Calculated properties

When AgMg5Y6 in #65 is calculated with r²SCAN, the V/N is 27 Å^3/atom.
When Sn8Ge7Si in #156 (+1.5% biaxial strain in the (11-20) plane) is calculated with GFN1-xTB (tight binding), the V/N is 29 Å^3/atom.